Simulation summary

| formula | space group | system | functional | surface electron affinity [eV] |
|---|---|---|---|---|
| Cd$_{4}$SeS$_{3}$(11$\bar{2}$0) surface | R3m | top layer Cd$_{4}$SeS$_{3}$, then Cd$_{4}$SeS$_{3}$, from the bulk band edges | hybrid DFT (HSE06) | 4.6 |